## MgHf3N4 [R-3m]
r2SCAN meta-GGA results
unit cell volume (hexagonal axes, Z = 3): 273.4 Å³

## orthorhombic HfTi2TaSi4 [#47]
r2SCAN meta-GGA results
unit cell volume (8 atoms): 124.7 Å³

## rhombohedral CaIn2N2 [#166]
r2SCAN meta-GGA results
unit cell volume (hexagonal axes, 15 atoms): 244.3 Å³

## cubic Ni3CuO [#221]
BEEF-vdW results
unit cell volume: 55.63 Å³
number of formula units Z: 1

## cubic MoRu2Al [#225]
DFT (PBEsol) results
unit cell volume: 222.3 Å³
number of atoms in the cell: 16

## BaPdO3 [P63mc]
r2SCAN+D3(BJ)-ATM+SOC results
unit cell volume: 149.1 Å³
number of formula units Z: 2

## cubic AuInAl [#216]
DFT (PBE) results
unit cell volume (12 atoms): 258.8 Å³
volume per atom: 21.56 Å³

## orthorhombic Ti3VC2N2 [#65]
r2SCAN-L results
unit cell volume: 152.7 Å³
number of atoms in the cell: 16

## WSe3 [P6/mmm]
DFT (PBE) results
unit cell volume: 394.5 Å³
number of formula units Z: 3

## orthorhombic MgAl2 [#63]
PBE+D3(BJ) results
unit cell volume (Z = 4): 213.3 Å³

## trigonal InScN2 [#156]
rev-vdW-DF2 results
unit cell volume: 60.90 Å³
number of formula units Z: 1
volume per atom: 15.22 Å³

## rhombohedral RbNa2Li3P2 [#166]
r2SCAN meta-GGA results
unit cell volume (hexagonal axes): 560.0 Å³
number of atoms in the cell: 24
volume per atom: 23.33 Å³

## orthorhombic YFeO3 [#62]
B3LYP results
unit cell volume: 230.2 Å³
number of atoms in the cell: 20

## tetragonal Ta4Ru2NiPdSn4 [#82]
HSE06 hybrid DFT results
unit cell volume: 456.4 Å³
number of formula units Z: 2

## orthorhombic In2W3O12
CHGNet 0.3.0 (machine-learned potential) results
unit cell volume: 1345 Å³
number of formula units Z: 4

## Ta6CN2 [P-31m]
PET-OMat-S (machine-learned potential) results
unit cell volume (9 atoms): 122.8 Å³

## antifluorite Cu2Te
r2SCAN+rVV10 results
unit cell volume (12 atoms): 225.2 Å³

## tetragonal Pd5AuZn4 [#123]
r2SCAN meta-GGA results
unit cell volume: 143.6 Å³
number of formula units Z: 1
volume per atom: 14.36 Å³

## orthorhombic Ti4Ru2CoCu [#38]
DFT (PBEsol) results
unit cell volume: 219.2 Å³
number of atoms in the cell: 16
volume per atom: 13.70 Å³

## monoclinic CoPd4In3 [#10]
DFT (PBEsol) results
unit cell volume (8 atoms): 127.4 Å³

## rhombohedral Sb [#166]
HSE06+D3 results
unit cell volume (hexagonal axes, 6 atoms): 171.7 Å³

## tetragonal Mg3HgAu2 [#123]
r2SCAN meta-GGA results
unit cell volume: 110.6 Å³
number of formula units Z: 1

## tetragonal InGaBi2 [#122]
r2SCAN+rVV10 results
unit cell volume: 552.3 Å³
number of formula units Z: 4

## CdI2-type FeI2
PBE+U results
unit cell volume: 114.0 Å³
number of formula units Z: 1
volume per atom: 37.99 Å³